Mg7CdO8 [R-3m] (on the lattice of Mg7ZnO8) was studied in DFT-r2SCAN, where its calculated band gap equals 3.4 eV.
The (110) face of Tl₂Pd₃Se₄ [No. 69] (10.8 Å film) was studied in HSEsol, where its calculated band gap equals 0.7 eV.
Sc₅Tl₆ [No. 71] was studied in DFT-r2SCAN, where its calculated band gap equals 0.0 eV.
Experiment gives bulk Cu0.75Ni0.25 (alloy, Fm-3m) a band gap of 0 eV (metallic, no gap). The (110) surface of NiCu3 [P4/mmm] (5.3 Å film) was studied in HISS, where its calculated band gap equals 0.0 eV.
The (112̄0) face of Sn₂Si₇C [No. 160] (5.8 Å film) was studied in DFT-HSE06, where its calculated band gap equals 0.0 eV.
C4H6FN3Zn [I-42d] was studied in DFT-HSE06, where its calculated band gap equals 6.3 eV.
Within DFT-PBEsol, LaCuAl₆ [No. 123] is found to have a calculated band gap of 0.0 eV.
C₁₃H₁₄N₄O₅ [No. 2] was studied in r2SCAN+rVV10, where its calculated band gap equals 2.2 eV.